At the r²SCAN level, PKU-5 (Al4B6O15) shows a largest principal value of the r2SCAN BTE lattice thermal conductivity tensor at room temperature of 23.90 W/(m K).
At the r²SCAN level, trigonal Cu$_{6}$Hf$_{2}$In$_{3}$LiO$_{12}$ (No. 162) (temperature: 300, grain: 50) shows a largest principal value of the r2SCAN BTE lattice thermal conductivity tensor at room temperature of 2.23 W/(m K), an isotope-pure κ$_{ph}$ at room temperature, averaged over directions (BTE, r2SCAN) of 2.23 W/(m K), a four-phonon scattering rate of heat-carrying phonons normalized to their total rate at room temperature (Boltzmann equation, r2SCAN functional) of 25.6 %, a phonon mean free path at 50% cumulative lattice thermal conductivity at room temperature (BTE, r2SCAN) of 10.0 nm, a lattice thermal conductivity κ$_{a}$ at room temperature from r2SCAN BTE calculations of 2.23 W/(m K) and a lattice thermal conductivity along the b axis at room temperature (BTE, r2SCAN) of 2.23 W/(m K).
At the r²SCAN level, Zn5Te4Se (R3m) shows a largest principal value of the r2SCAN BTE lattice thermal conductivity tensor at room temperature of 10.31 W/(m K).
According to r²SCAN, orthorhombic CdGaPS (No. 29) (temperature: 300) has a largest principal value of the r2SCAN BTE lattice thermal conductivity tensor at room temperature of 12.10 W/(m K), an isotope-pure κ$_{ph}$ at room temperature, averaged over directions (BTE, r2SCAN) of 10.99 W/(m K), a four-phonon scattering rate of heat-carrying phonons normalized to their total rate at room temperature (Boltzmann equation, r2SCAN functional) of 14.0 %, a phonon mean free path at 50% cumulative lattice thermal conductivity at room temperature (BTE, r2SCAN) of 326.4 nm, a lattice thermal conductivity κ$_{a}$ at room temperature from r2SCAN BTE calculations of 10.51 W/(m K) and a lattice thermal conductivity along the b axis at room temperature (BTE, r2SCAN) of 9.41 W/(m K).
According to r²SCAN+D4, triclinic Al$_{2}$Ge$_{4}$O$_{11}$ (No. 2) (temperature: 300) has a largest principal value of the r2SCAN BTE lattice thermal conductivity tensor at room temperature of 12.51 W/(m K), an isotope-pure κ$_{ph}$ at room temperature, averaged over directions (BTE, r2SCAN) of 7.59 W/(m K), a four-phonon scattering rate of heat-carrying phonons normalized to their total rate at room temperature (Boltzmann equation, r2SCAN functional) of 14.7 %, a phonon mean free path at 50% cumulative lattice thermal conductivity at room temperature (BTE, r2SCAN) of 23.7 nm, a lattice thermal conductivity κ$_{a}$ at room temperature from r2SCAN BTE calculations of 8.47 W/(m K) and a lattice thermal conductivity along the b axis at room temperature (BTE, r2SCAN) of 9.14 W/(m K).
According to r²SCAN, rhombohedral BaGe$_{15}$In$_{8}$Sr$_{3}$ (No. 146) (temperature: 300) has a largest principal value of the r2SCAN BTE lattice thermal conductivity tensor at room temperature of 0.30 W/(m K), an isotope-pure κ$_{ph}$ at room temperature, averaged over directions (BTE, r2SCAN) of 0.27 W/(m K), a four-phonon scattering rate of heat-carrying phonons normalized to their total rate at room temperature (Boltzmann equation, r2SCAN functional) of 14.7 %, a phonon mean free path at 50% cumulative lattice thermal conductivity at room temperature (BTE, r2SCAN) of 1.7 nm, a lattice thermal conductivity κ$_{a}$ at room temperature from r2SCAN BTE calculations of 0.26 W/(m K) and a lattice thermal conductivity along the b axis at room temperature (BTE, r2SCAN) of 0.26 W/(m K).
According to r²SCAN+rVV10, CdGaSbTe (R3m) (temperature: 300) has a largest principal value of the r2SCAN BTE lattice thermal conductivity tensor at room temperature of 7.47 W/(m K), an isotope-pure κ$_{ph}$ at room temperature, averaged over directions (BTE, r2SCAN) of 7.13 W/(m K), a four-phonon scattering rate of heat-carrying phonons normalized to their total rate at room temperature (Boltzmann equation, r2SCAN functional) of 21.4 %, a phonon mean free path at 50% cumulative lattice thermal conductivity at room temperature (BTE, r2SCAN) of 53.8 nm, a lattice thermal conductivity κ$_{a}$ at room temperature from r2SCAN BTE calculations of 7.47 W/(m K) and a lattice thermal conductivity along the b axis at room temperature (BTE, r2SCAN) of 7.47 W/(m K).
At the r²SCAN+rVV10 level, monoclinic Al$_{2}$SeTe$_{2}$ (No. 9) (temperature: 300) shows a largest principal value of the r2SCAN BTE lattice thermal conductivity tensor at room temperature of 5.01 W/(m K), an isotope-pure κ$_{ph}$ at room temperature, averaged over directions (BTE, r2SCAN) of 4.26 W/(m K), a four-phonon scattering rate of heat-carrying phonons normalized to their total rate at room temperature (Boltzmann equation, r2SCAN functional) of 14.2 %, a phonon mean free path at 50% cumulative lattice thermal conductivity at room temperature (BTE, r2SCAN) of 87.5 nm, a lattice thermal conductivity κ$_{a}$ at room temperature from r2SCAN BTE calculations of 3.96 W/(m K) and a lattice thermal conductivity along the b axis at room temperature (BTE, r2SCAN) of 3.78 W/(m K).
According to r²SCAN+rVV10, trigonal PtS$_{2}$ (platinum disulfide) (No. 164) has a largest principal value of the r2SCAN BTE lattice thermal conductivity tensor at room temperature of 126.77 W/(m K).
According to r²SCAN+rVV10, Hf2Co2SnTe (P-4m2) (temperature: 300) has a largest principal value of the r2SCAN BTE lattice thermal conductivity tensor at room temperature of 18.25 W/(m K), an isotope-pure κ$_{ph}$ at room temperature, averaged over directions (BTE, r2SCAN) of 19.04 W/(m K), a four-phonon scattering rate of heat-carrying phonons normalized to their total rate at room temperature (Boltzmann equation, r2SCAN functional) of 3.0 %, a phonon mean free path at 50% cumulative lattice thermal conductivity at room temperature (BTE, r2SCAN) of 52.0 nm, a lattice thermal conductivity κ$_{a}$ at room temperature from r2SCAN BTE calculations of 18.25 W/(m K) and a lattice thermal conductivity along the b axis at room temperature (BTE, r2SCAN) of 18.25 W/(m K).
According to r²SCAN, tetragonal GeTe$_{2}$ (germanium ditelluride) (No. 142) (temperature: 300) has a largest principal value of the r2SCAN BTE lattice thermal conductivity tensor at room temperature of 0.30 W/(m K), an isotope-pure κ$_{ph}$ at room temperature, averaged over directions (BTE, r2SCAN) of 0.26 W/(m K), a four-phonon scattering rate of heat-carrying phonons normalized to their total rate at room temperature (Boltzmann equation, r2SCAN functional) of 21.3 %, a phonon mean free path at 50% cumulative lattice thermal conductivity at room temperature (BTE, r2SCAN) of 6.9 nm, a lattice thermal conductivity κ$_{a}$ at room temperature from r2SCAN BTE calculations of 0.23 W/(m K) and a lattice thermal conductivity along the b axis at room temperature (BTE, r2SCAN) of 0.23 W/(m K).
At the r²SCAN+rVV10 level, rhombohedral PbSi$_{3}$Te$_{4}$ (No. 160) shows a largest principal value of the r2SCAN BTE lattice thermal conductivity tensor at room temperature of 1.13 W/(m K).